Computed values

We ran r2SCAN on cubic lead titanium oxide (Pm-3m) and found that its ρ is 8.26 g/cm^3, its formation energy ΔEcp relative to the most competing phases is 30 meV atom⁻¹ and its atomization energy per atom is 5.72 eV atom⁻¹. In experiments on PbTiO3 (P4mm), the density is 7.9 g/cm³ (single crystal).